First-principles data

The Al_Ge–Si_Ge complex in rutile GeO2 (P42/mnm) was studied in DFT-HSE06, where its association energy for Fermi level at the valence band maximum (> 0 is attractive) equals 0.17 eV, its association energy for Fermi level in the middle of the gap (> 0 is attractive) equals 0.00 eV, its association energy for Fermi level at the conduction band minimum (> 0 is attractive) equals 0.00 eV and its association energy for neutral pair from neutral constituents (> 0 is attractive) equals 0.17 eV.
Within DFT-HSE06, N on O's site next to interstitial H in β-Ga2O3 (C2/m) (remark: N_O–H_i(+5) may not be converged) is found to have an association energy for (N_O-H_i)^{5+} formed from N_O^{4+} + H_i^{+} (> 0 is attractive) of -1.10 eV.
The Ta_Hf–Y_Hf complex in o-HfO2 (Pca21) was studied in DFT-r2SCAN (remark: some electrons of Ta_Hf–Y_Hf(-3) may be the host's own), where its association energy for (Ta_Hf-Y_Hf)^{3-} formed from Ta_Hf^{2-} + Y_Hf^{-} (> 0 is attractive) equals 0.01 eV.
S on As's site next to Sn on Ga's site in zinc-blende GaAs (F-43m) was studied in DFT-r2SCAN, where its association energy for (S_As-Sn_Ga)^{2+} formed from S_As^{+} + Sn_Ga^{+} (> 0 is attractive) equals -0.45 eV.
Within DFT-r2SCAN, Ca on Zr's site next to Cl on O's site in monoclinic ZrO2 (P21/c) is found to have an association energy for (Ca_Zr-Cl_O)^{-} formed from Ca_Zr^{2-} + Cl_O^{+} (> 0 is attractive) of 0.94 eV.
Within DFT-r2SCAN, the S_C–S_C complex in 4H-SiC (remark: S_C–S_C(+4) may not be converged) is found to have an association energy for (S_C-S_C)^{4+} formed from S_C^{2+} + S_C^{2+} (> 0 is attractive) of -1.83 eV.